{"compound": "D024 ZrPd3", "method": "revTPSS", "volume of the unit cell (16 atoms) [Å³]": 251.4, "volume per atom [Å³]": 15.71}
{"compound": "GaAl2P3", "space_group": "No. 71", "method": "PBEsol", "volume of the unit cell [Å³]": 194.3, "number of formula units Z": 2}
{"compound": "Na3IrB", "space_group": "No. 129", "method": "r2SCAN", "cell volume [Å³]": 1238, "number of formula units Z": 10}
{"compound": "Cd3HgSSe3", "space_group": "R3m", "method": "PET-OMat-S+D3(BJ) (machine-learned potential)", "conventional cell volume (hexagonal axes) [Å³]": 671.6, "number of atoms in the cell": 24, "volume per atom [Å³]": 27.98}
{"compound": "KBa2BiO5", "space_group": "No. 71", "method": "SG4", "cell volume (Z = 2) [Å³]": 335.0}
{"compound": "Cu4TiS4", "space_group": "No. 121", "method": "r2SCAN+SOC", "unit cell volume (18 atoms) [Å³]": 309.2}
{"compound": "TiZrSi2", "space_group": "No. 12", "method": "MS-B86bl", "unit-cell volume (8 atoms) [Å³]": 131.6}
{"compound": "TaBiO4", "space_group": "No. 63", "method": "PBEsol", "volume of the unit cell [Å³]": 336.6, "number of formula units Z": 4}
{"compound": "ZrNbCN", "space_group": "No. 160", "method": "PBEsol", "volume of the conventional unit cell (hexagonal axes) [Å³]": 137.7, "number of atoms in the cell": 12}
{"compound": "BaMgAg", "space_group": "No. 62", "method": "PBEsol", "volume of the conventional unit cell [Å³]": 350.0, "number of formula units Z": 4, "volume per atom [Å³]": 29.17}
{"compound": "TaNbN2", "space_group": "C2/m", "method": "r2SCAN", "unit-cell volume (16 atoms) [Å³]": 173.1}
{"compound": "CuHgBe2InTe5", "space_group": "No. 20", "method": "HSE06", "unit cell volume (Z = 4) [Å³]": 1112, "volume per atom [Å³]": 27.80}
{"compound": "InAl4P3As2", "space_group": "No. 160", "method": "GFN1-xTB (tight binding)", "unit cell volume (hexagonal axes) [Å³]": 673.6, "number of atoms in the cell": 30}
{"compound": "Zr3TiO8", "space_group": "P21/c", "method": "r2SCAN+rVV10", "cell volume V (48 atoms) [Å³]": 545.3}
{"compound": "Ca5Fe2N6", "space_group": "No. 15", "method": "r2SCAN", "unit cell volume (Z = 4) [Å³]": 734.2}
{"compound": "Ti3Mo2Cu5", "space_group": "P3m1", "method": "PET-OMat-S (machine-learned potential)", "conventional cell volume (10 atoms) [Å³]": 143.5}
{"compound": "HfFe4Ge6", "space_group": "I-42m", "method": "r2SCAN", "cell volume [Å³]": 318.9, "number of formula units Z": 2}
{"compound": "ScAlO3 perovskite", "method": "PET-OMat-S (machine-learned potential)", "unit-cell volume (20 atoms) [Å³]": 190.9}
{"compound": "ZnCoB", "space_group": "No. 129", "method": "r2SCAN", "cell volume V [Å³]": 60.96, "number of formula units Z": 2}
{"compound": "HoInSe2", "space_group": "No. 166", "method": "r2SCAN", "conventional cell volume (hexagonal axes, Z = 3) [Å³]": 338.7}
{"compound": "FeMn2Ni3", "space_group": "No. 99", "method": "PBEsol", "unit cell volume (Z = 1) [Å³]": 62.88, "volume per atom [Å³]": 10.48}
{"compound": "SnZr3Ge4", "space_group": "No. 156", "method": "PET-MAD-S 1.6 (machine-learned potential)", "unit-cell volume [Å³]": 429.6, "number of formula units Z": 2}
{"compound": "Ba3SrNb2O9", "space_group": "P63/mmc", "method": "r2SCAN", "cell volume V (Z = 2) [Å³]": 499.2}
{"compound": "InGaB2P3Sb", "space_group": "No. 8", "method": "LDA", "unit-cell volume [Å³]": 281.6, "number of formula units Z": 2}